HSE06 predicts that I-42d CuGaS<sub>2</sub> (101) grown on I-42d CuAlS<sub>2</sub> (101), coincidence cell 3 (remark: this method missed its lab check) has a valence band offset of CuGaS<sub>2</sub> with respect to CuAlS<sub>2</sub> of 0.24 eV and a conduction band offset of CuGaS<sub>2</sub> with respect to CuAlS<sub>2</sub> of -0.70 eV. r²SCAN gives Mn<sub>2</sub>Pd<sub>8</sub>Pt (#12) a Mn-projected spin moment magnitude from a calculation with spin-orbit coupling of 4.13 Bohr magnetons. HSE06 gives Ga<sub>2</sub>AlB<sub>2</sub>P<sub>5</sub> (#8) a calculated direct gap E<sub>g</sub>,dir of 1.169 eV and a hole conductivity effective mass (directional harmonic mean) of 0.379 m₀. GGA-PBEsol predicts that Se substituting for Sb (site 4 of 6) in In5Al3Sb8 (Amm2) (1 in 16) has a substitutional energy of -0.27 eV. r2SCAN+U predicts that BiMnO(AsO<sub>4</sub>) (#2) (at a temperature of 300 K) has an a-axis κ<sub>ph</sub> within one 100 nm crystallite of 2.1 W/m·K, an intragranular κ<sub>lat</sub> along the b axis (grain size 100 nm) of 2.2 W/m·K and a phonon thermal conductivity in the c direction inside one 100 nm grain of 2.1 W/m·K. r²SCAN gives magnesium telluride (#136) (under 0.5 GPa pressure) a ΔV/V<sub>0</sub> of -1.483 %. GGA-PBEsol predicts that ZrMoIr<sub>6</sub> (#123) has a volume per atom of 14.7 Å^3/atom. r²SCAN gives a neutral bismuth vacancy in Zr<sub>4</sub>MnBi<sub>2</sub> (#140) (bismuth-rich environment) a formation energy of the unrelaxed defect of 3.47 eV and a variation of the total magnetic moment of 0.0 Bohr magnetons. r²SCAN gives ZnIrSbO<sub>6</sub> (#102) a Zn phonon band center of 187 1/cm, an Ir phonon band center of 209 1/cm, a Sb phonon band center of 224 1/cm and an O phonon band center of 474 1/cm. HSE06 gives the (131) surface of YSc5N6 (C2/m) (ending in YSc5N6 over YSc5N6, from the bulk band edges) an E<sub>vac</sub> − E<sub>VBM</sub> of 3.96 eV. HSE06+D3 gives calcium metaniobate (#60) a high-frequency dielectric constant of 4.13. HSE06 gives Lu<sub>2</sub>TaNbO<sub>8</sub> (#5) ((1,1) superlattice) an electron effective mass m* of 3.12 m₀. r²SCAN gives GaSnAsO6 (P-31c) (at 600 K) an a-axis κ<sub>ph</sub> within one 100 nm crystallite of 6.7 W/m·K, an intragranular κ<sub>lat</sub> along the b axis (grain size 100 nm) of 6.7 W/m·K and a phonon thermal conductivity in the c direction inside one 100 nm grain of 7.1 W/m·K. SevenNet-l3i5 (machine-learned potential) predicts that Ta<sub>6</sub>C<sub>5</sub> (#12) (-2% isotropic strain within the (001) plane) has a lowest ω<sub>opt</sub>(Γ) (< 0 if imaginary) of 92.31 1/cm. r2SCAN+rVV10 gives Li<sub>2</sub>PbThBr<sub>8</sub> (#2) an electron effective mass m* of 2.40 m₀. r2SCAN+U+rVV10 predicts that MoO(HSO<sub>4</sub>)(SO<sub>4</sub>) (#14) has a H NQCC (absolute value) of 0.151 MHz and a H NQR frequency ν<sub>NQR</sub> (highest line) of 0.121 MHz. G0W0+BSE gives a 2D sheet of Pd<sub>2</sub>Se<sub>3</sub> (#63) (1 ML) an exciton binding energy (lowest direct state) of 0.539 eV. r²SCAN predicts that Pb<sub>2</sub>(OH)<sub>2</sub>BrCl (#8) has an E above hull of 5 meV/atom, an energy of cohesion of 3.56 eV atom⁻¹, a ρ<sub>calc</sub> of 6.28 g/cm^3 and a DFT+SOC formation energy of -1.151 eV atom⁻¹. r2SCAN+U predicts that CuCoTeO<sub>6</sub> (#7) (remark: without LO-TO splitting) has a highest phonon wavenumber at q = 0 (without LO–TO splitting) of 759 1/cm. r2SCAN + SOC gives InGa2Sb3 (Cc) (remark: The undoped crystal's own electrons and holes change the coefficient by 10 μV/K or more up to 10¹⁸ per cm³ at 300 K, up to 10¹⁹ at 600 K and up to 10¹⁹ at 900 K, and the second set's often at heavier doping and lower temperature too. Those values, of which some even have their sign reversed, hang on the gap, and on giving electrons and holes the same relaxation time. r2SCAN usually makes a gap too narrow. HSE06 gives these bands a gap of 0.40 eV) an intrinsic σ/τ along the most conductive axis at 300 K of 0.087 ×10¹⁸ per Ω m s, an intrinsic σ/τ along the most conductive axis at 600 K of 0.47 ×10¹⁸ per Ω m s, an intrinsic σ/τ along the most conductive axis at 900 K of 1.2 ×10¹⁸ per Ω m s, a second-highest principal conductivity over scattering time at 300 K without doping of 0.082 ×10¹⁸ per Ω m s, a second-highest principal conductivity over scattering time at 600 K without doping of 0.46 ×10¹⁸ per Ω m s and a second-highest principal conductivity over scattering time at 900 K without doping of 1.1 ×10¹⁸ per Ω m s. r²SCAN gives RuCrBa2O6 (P-6m2) a B<sub>0</sub> of 120 GPa. HSE06 predicts that NaTlSe<sub>2</sub>S (#8) (remark: doubtful: it includes the strain energy of another functional's geometry) has an E<sub>mix</sub> (ref. NaTlS<sub>3</sub> and NaTlSe<sub>3</sub>, both Cm) of 11.84 meV/atom. r²SCAN predicts that Ca<sub>3</sub>Co<sub>2</sub>Cu<sub>2</sub>P<sub>4</sub> (#164) has a calcium 3d density of states at the Fermi energy per eV per calcium atom of 0.29, a cobalt 3d density of states at the Fermi energy per eV per cobalt atom of 1.21, a copper 3d density of states at the Fermi energy per eV per copper atom of 0.094 and a phosphorus 3p density of states at the Fermi energy per eV per phosphorus atom of 0.27. r2SCAN+rVV10 gives R-3m GeSb<sub>2</sub>Te<sub>4</sub> (0001)/I4/mmm Sr<sub>2</sub>ZnN<sub>2</sub> (001) an interface separation energy of 0.67 J m⁻² and a minimum atom–atom distance between film and substrate of 3.34 Å.